Computed values

amorphous Si70B30 oxynitride with 43% N / r2SCAN+rVV10 (remark: a learned potential made the glass) / ion-clamped dielectric constant: 2.91 / zero-frequency dielectric constant: 5.52
amorphous Al61Mg23B16 oxynitride with 47% N / r2SCAN+rVV10 (remark: a learned potential made the glass) / ion-clamped dielectric constant: 3.37 / zero-frequency dielectric constant: 8.88